PBEsol predicts that Y2Tc3Ir [P6_3/mmc, no. 194] has a conventional cell volume of 212.4 Å³ and a number of atoms in the cell of 12. HSEsol predicts that BaSrIrBiO6 [P1, no. 1] has a conventional cell volume of 143.9 Å³ and a number of atoms in the cell of 10. r2SCAN+D3(BJ) predicts that Zn3SeTe2 [P3m1, no. 156] has a conventional cell volume (12 atoms) of 313.5 Å³. r2SCAN predicts that BaSrH3 [P-6m2, no. 187] has a conventional cell volume (Z = 1) of 93.80 Å³ and a volume per atom of 18.76 Å³.